First-principles data

[r2SCAN] U2PtC2 (space group I4/mmm): colour CIELAB (L*) = 73, colour CIELAB (a*) = -2, colour CIELAB (b*) = 1, colour CIELAB (C*) = 3
[r2SCAN] CuZnAl2 (space group R-3m): colour CIELAB (L*) = 90, colour CIELAB (a*) = 2, colour CIELAB (b*) = 2, colour CIELAB (C*) = 3
[r2SCAN] orthorhombic Ag4AuBi (space group Pmma, no. 51): colour CIELAB (L*) = 87, colour CIELAB (a*) = 0.00, colour CIELAB (b*) = 1, colour CIELAB (C*) = 1
[r2SCAN] orthorhombic MgAu11 (space group Cmmm, no. 65): colour CIELAB (L*) = 86, colour CIELAB (a*) = 11, colour CIELAB (b*) = 26, colour CIELAB (C*) = 28
[r2SCAN] cubic YIrCu4 (space group F-43m, no. 216): colour CIELAB (L*) = 81, colour CIELAB (a*) = -6, colour CIELAB (b*) = -2, colour CIELAB (C*) = 7
[r2SCAN] tetragonal LaScAu2 (space group P4/mmm, no. 123): colour CIELAB (L*) = 79, colour CIELAB (a*) = -6, colour CIELAB (b*) = 10, colour CIELAB (C*) = 12
[r2SCAN] SrCaAg4 (space group Imm2): colour CIELAB (L*) = 87, colour CIELAB (a*) = -3, colour CIELAB (b*) = 2, colour CIELAB (C*) = 4
[r2SCAN] trigonal Ba2RhSn6 (space group P-3m1, no. 164): colour CIELAB (L*) = 80, colour CIELAB (a*) = 0.00, colour CIELAB (b*) = 3, colour CIELAB (C*) = 3
[r2SCAN] tetragonal Nb2Ru5SiB2 (space group P4/mbm, no. 127): colour CIELAB (L*) = 79, colour CIELAB (a*) = -1, colour CIELAB (b*) = 2, colour CIELAB (C*) = 2
[r2SCAN] tetragonal IrO2 (iridium dioxide) (space group P4_2/mnm, no. 136): colour CIELAB (L*) = 45, colour CIELAB (a*) = 15, colour CIELAB (b*) = -3, colour CIELAB (C*) = 15
[r2SCAN+rVV10] SrLa4Se5 (space group C2/m): colour CIELAB (L*) = 52, colour CIELAB (a*) = -8, colour CIELAB (b*) = 19, colour CIELAB (C*) = 20
[r2SCAN] cubic NdTl3 (space group Pm-3m, no. 221): colour CIELAB (L*) = 87, colour CIELAB (a*) = -3, colour CIELAB (b*) = 8, colour CIELAB (C*) = 8